Simulation summary

formula  space group  case  theory  remark  result
Pt₂TiS₄Te₂  #12  -  MVS  doubtful: the gap is so narrow that the bands may be inverted  mh* (harmonic average over directions) 0.291 m_e
LaSb₂O₄Cl  #123  -  PBEsol  -  mh* (harmonic average over directions) 0.744 m_e; isotropic shear modulus μ (Hill approximation) 33.54 GPa; modulus of elasticity (Hill average) 88.14 GPa; elastic tensor component C11 175.3 GPa; elastic tensor component C12 82.45 GPa
Pb₂AgLiS₃  #8  constrained to the NaLiPb₂S₃ lattice  rVV10  -  mh* (harmonic average over directions) 0.924 m_e
CuLiBaO₂  #74  superlattice, 1/1 stacking  r2SCAN  -  mh* (harmonic average over directions) 0.963 m_e
Zn₅Mg₂STe₆  #8  -  r2SCAN  -  mh* (harmonic average over directions) 0.401 m_e
akimotoite (magnesium metasilicate)  -  -3% uniaxial deformation along [11̄00]  PBEsol  doubtful  mh* (harmonic average over directions) 1.598 m_e
GaScNa₂S₄  #82  -  MS-PBEl  doubtful  mh* (harmonic average over directions) 3.613 m_e
Mg3Cd3Se2Te4  Cm  -  r2SCAN  -  mh* (harmonic average over directions) 0.352 m_e
Sr2Mg3AsP7  Cm  -  LDA  -  mh* (harmonic average over directions) 0.582 m_e
InBi₂SbTe₆  #8  -  r2SCAN+D3(BJ)  -  mh* (harmonic average over directions) 0.364 m_e
GaScMgO₄  #74  -  HLE17  doubtful  mh* (harmonic average over directions) 1.271 m_e
MnLaSbO₆  #149  -  PBEsol+U  doubtful  mh* (harmonic average over directions) 3.650 m_e
ordered PbS₀.₅Se₀.₅  -  atomically thin sheet, biaxially strained in plane by -0.8%  PBEsol  doubtful  mh* (harmonic average over directions) 0.144 m_e
LiNa₂SbTe₄  #82  -  PBEsol  doubtful: the gap is so narrow that the bands may be inverted  mh* (harmonic average over directions) 0.641 m_e
HgCd₂MgSe₄  #156  -  TM  -  mh* (harmonic average over directions) 0.216 m_e
IrAgCs₂Cl₆  #225  -  SCAN  -  mh* (harmonic average over directions) 2.739 m_e
Mg₃BeSeTe₃  #156  -  GLLB-SC  -  mh* (harmonic average over directions) 0.530 m_e
LuLiCl₄  #88  -1.2% (100) biaxial strain  r2SCAN  doubtful  mh* (harmonic average over directions) 1.951 m_e
InAlNa₂H₈  #38  -  r2SCAN+D3(BJ)-ATM  doubtful  mh* (harmonic average over directions) 1.486 m_e
Al₃Ga₂InP₆  #115  -  EV93  -  mh* (harmonic average over directions) 0.342 m_e
BiLa₂AsO₄Te₂  #38  -  r2SCAN  -  mh* (harmonic average over directions) 0.774 m_e
GaAl₃Cd₂Te₈  #5  -  r2SCAN  -  mh* (harmonic average over directions) 0.356 m_e
ZnGa2SnO6  R3  +1% uniaxial strain along [11-20]  LDA  doubtful  mh* (harmonic average over directions) 1.990 m_e
PtSeSO8  Cm  -  r2SCAN+D3(BJ)  doubtful: two programs disagree under rVV10  mh* (harmonic average over directions) 4.594 m_e